Computed values

SrPbTi<sub>2</sub>O<sub>6</sub> [Pmm2, orthorhombic] by r²SCAN → cell volume V 123.2 Å³, number of formula units Z 1, volume per atom 12.32 Å³
CaAuSn [F-43m, cubic] by r²SCAN → unit cell volume 312.4 Å³, number of formula units Z 4